Simulation summary

MS0 gives Pb6SnS7 (space group R-3) a computed largest gap near E_F of 0.452 eV and a computed energy gap between occupied and unoccupied states of 0.452 eV.
DFT (r2SCAN) predicts that InAg3Ba2 (space group Cm) has a L* value of 81, a CIE 1976 a* coordinate of -1, a CIELAB yellow-blue coordinate b* of 7 and a C* value in CIELAB color space of 7.